Calculations on LaSnH (space group Cmcm, no. 63) with r²SCAN yield an energy above the ground-state hull of 0.0 meV atom⁻¹, a cohesive energy of the solid of 4.01 eV/atom, an electronic density of states at the Fermi level N(EF) of 0.23 per eV per atom, a bare linear specific-heat coefficient γb of 1.62 mJ/(mol K²), a ρ of 6.73 g/cm3 and a formation energy E_f calculated with spin–orbit coupling (SOC) of -0.832 eV/atom.

With r²SCAN, we obtain for TaRhPdPt (space group I-4m2) an energy above the ground-state hull of 39 meV atom⁻¹, a cohesive energy of the solid of 6.42 eV/atom, an electronic density of states at the Fermi level N(EF) of 0.55 per eV per atom, a bare linear specific-heat coefficient γb of 5.20 mJ/(mol K²), a ρ of 16.09 g/cm3 and a formation energy E_f calculated with spin–orbit coupling (SOC) of -0.628 eV/atom.